First-principles data

Calculations on GaMn₃NbHf in P6₃mc with DFT-r2SCAN yield a density of 9.06 g/cm³, an energy above competing phases of 9 meV/atom, a cohesive energy of 4.47 eV/atom and a states at Fermi level of 0.61 per eV per atom.
With DFT-HSE06, we obtain for CuPtRhTi in Pmmm (at a pressure of 4.5 GPa) a theoretical band gap of 0.00 eV.